First-principles data

According to PBE0, a F(O)-Nb(Hf) pair in monoclinic HfO₂ (remark: some electrons of F_O–Nb_Hf(-3) may be the host's own) has a transition level above valence band (0/-3) of 5.97 eV.